Simulation summary

Task: estimate the r2SCAN result for Sr2NiH5 in I4mm.
Answer: unit cell volume (Z = 2) 206.4 Å³

Q: What does PET-MAD-S 1.6 (machine-learned potential) give for In2ZrF6 in C2/m, monoclinic?
A: The unit cell volume is 349.4 Å³ and the number of formula units Z is 2.

Q: What does MACE-MPA-0 (machine-learned potential) give for Mg2Cd2ZnS5 in Cm?
A: The unit cell volume is 473.7 Å³ and the number of formula units Z is 2.

Q: What does r2SCAN give for Ca5LaPd6 in Cmmm?
A: The unit cell volume (Z = 2) is 531.8 Å³.

Q: What does r2SCAN give for Pd2CuCd in I4/mmm, tetragonal?
A: The unit cell volume is 120.9 Å³ and the number of formula units Z is 2.

Task: estimate the r2SCAN result for BaAcMnS4 in Cmcm.
Answer: unit cell volume 684.6 Å³ and number of formula units Z 4

Task: estimate the r2SCAN result for CrRh6Ir2 in C2/m.
Answer: unit cell volume (Z = 2) 247.1 Å³

Q: What does HSEsol give for PbCuAsS3 in Pmn21, orthorhombic?
A: The unit cell volume (Z = 4) is 533.3 Å³.

Task: estimate the PBE result for KTl2O2F3 in Cmcm, orthorhombic.
Answer: unit cell volume (Z = 4) 579.8 Å³

Q: What does r2SCAN+rVV10 give for Sc2SbTe in P63/mmc?
A: The unit cell volume is 201.9 Å³ and the number of formula units Z is 2.

Task: estimate the PBEsol result for NbPd in P4/mmm, tetragonal.
Answer: unit cell volume (2 atoms) 31.42 Å³

Task: estimate the HSEsol result for vacancy-ordered double perovskite cesium hexachlorostannate.
Answer: unit cell volume 1124 Å³, number of formula units Z 4 and volume per atom 31.23 Å³